* Sb2Te3 (P-3c1): r2SCAN+D4 net magnetisation 0.00 μB per formula unit